{"formula": "rhombohedral GeSb2S2Te2", "sg": "R3m", "xc": "DFT-LDA", "cell volume V (hexagonal axes, 21 atoms) [Å³]": 531.5, "volume per atom [Å³]": 25.31}
{"formula": "FePd", "sg": "R-3m", "xc": "MACE-MPA-0 (machine-learned potential)", "cell volume V (hexagonal axes, Z = 3) [Å³]": 84.51, "volume per atom [Å³]": 14.09}